Simulation summary

[r2SCAN with HSE06 band edges] GaInO4Zn (R3m), substitutional Bi impurity at the Ga site, defect formation energy minimized over growth conditions (remark: further charges may be stable): formation energy (EF = Eg/2) = 1.61 eV
[r2SCAN with HSE06 band edges] alpha-AgS2Sb (C2/c), substitutional Eu impurity at the Ag site, 4e site at (0, 0.49, 0.25), most favorable growth conditions for the defect (remark: further charges may be stable): formation energy (EF = Eg/2) = 0.81 eV
[r2SCAN+rVV10 with HSE06 band edges] GeAs2-type P2Si, P vacancy, 4g site at (0.17, 0.3, 0), under growth conditions most favorable to the defect (remark: further charges may be stable): formation energy (EF = Eg/2) = 2.62 eV
[r2SCAN with HSE06 band edges] BeCd3S4 (P-43m), substitutional N impurity at the S site, defect formation energy minimized over growth conditions (remark: further charges may be stable): formation energy (EF = Eg/2) = 2.88 eV
[r2SCAN+rVV10 with HSE06 band edges] MgMoO6Te (P2_12_12), O self-interstitial, defect formation energy minimized over growth conditions: formation energy (EF = Eg/2) = 2.48 eV
[r2SCAN with HSE06 band edges] CaMgSi (Pnma), Al on Mg's site, in the growth that favours it most: formation energy (EF = Eg/2) = 0.15 eV
[r2SCAN with HSE06 band edges] X2 phase O5SiY2, substitutional Cl impurity at the O site, at (0.09, 0.5, 0.14), Wyckoff 8f, defect E_form minimized over allowed chemical potentials: formation energy (EF = Eg/2) = 1.73 eV
[r2SCAN with HSE06 band edges] BaSi(PO4)2 (C2/m), As on Si's site, in the growth that favours it most: formation energy (EF = Eg/2) = 1.27 eV
[r2SCAN+rVV10 with HSE06 band edges] ordered In0.875Al0.125As (F-43m), As self-interstitial, defect formation energy minimized over growth conditions: formation energy (EF = Eg/2) = 2.49 eV
[r2SCAN with HSE06 band edges] As2CaMg2 (P-3m1), substitutional C impurity at the As site, defect formation energy minimized over growth conditions (remark: further charges may be stable): formation energy (EF = Eg/2) = 1.63 eV
[r2SCAN with HSE06 band edges] B2CaO6Sn (R-3), interstitial H atom, defect formation energy minimized over growth conditions: formation energy (EF = Eg/2) = 1.08 eV
[r2SCAN with HSE06 band edges] O3Rh2(II), substitutional S impurity at the O site, 8d site (0.15, 0.11, 0.39), growth conditions most favorable to the defect: formation energy (EF = Eg/2) = 1.13 eV
[r2SCAN+rVV10 with HSE06 band edges] CdAlSbTe (R3m), interstitial H, in the growth that favours it most: formation energy (EF = Eg/2) = 1.84 eV
[r2SCAN with HSE06 band edges] wolframite-type MgO4W (P2/c), substitutional F impurity at the O site, 4g site at (0.28, 0.39, 0.06), under growth conditions most favorable to the defect (remark: further charges may be stable): formation energy (EF = Eg/2) = -0.46 eV
[r2SCAN with HSE06 band edges] Ag4K2S3 (C2/m), K vacancy, 4i, frac. coords. 0.17 0 0.34, growth conditions minimizing the defect's E_form: formation energy (EF = Eg/2) = 0.59 eV
[r2SCAN+rVV10 with HSE06 band edges] AsMgPSn (I2_12_12_1), As vacancy, defect formation energy minimized over growth conditions: formation energy (EF = Eg/2) = 1.87 eV
[r2SCAN with HSE06 band edges] chalcopyrite AlCuSe2, Se-on-Al antisite defect, defect formation energy minimized over growth conditions: formation energy (EF = Eg/2) = 1.54 eV
[r2SCAN with HSE06 band edges] Cs3Y(PO4)2 (P21), Tm on Y's site, site 2a at 0.16 0.15 0.66, in the growth that favours it most: formation energy (EF = Eg/2) = -0.01 eV
[r2SCAN with HSE06 band edges] ordered In0.75Ga0.25N (Cm), N vacancy, 2a site at x = 0.43, y = 0, z = 0.1, in equilibrium with the competing phases the host would decompose into (remark: further charges may be stable): formation energy (EF = Eg/2) = 0.02 eV
[r2SCAN with HSE06 band edges] P2Pd (C2/c), substitutional N impurity at the P site, defect formation energy minimized over growth conditions: formation energy (EF = Eg/2) = 2.14 eV
[r2SCAN with HSE06 band edges] Ba2DyO6Sb (Fm-3m), substitutional Si impurity at the Sb site, defect formation energy minimized over growth conditions (remark: further charges may be stable): formation energy (EF = Eg/2) = 1.64 eV
[r2SCAN with HSE06 band edges] Zn2SeS (R3m), Se on Zn's site, site 3a at 0 0 0, in the growth that favours it most (remark: further charges may be stable): formation energy (EF = Eg/2) = 2.08 eV
[r2SCAN with HSE06 band edges] BeHgS2 (Pna2_1), S vacancy, Wyckoff 4a (0.11, 0.16, 0.6), at the chemical potential limit that most favors the defect (remark: further charges may be stable): formation energy (EF = Eg/2) = 1.44 eV
[r2SCAN with HSE06 band edges] AgIrO8S2 (C2/m), substitutional Sr impurity at the Ag site, defect formation energy minimized over growth conditions (remark: further charges may be stable): formation energy (EF = Eg/2) = 1.61 eV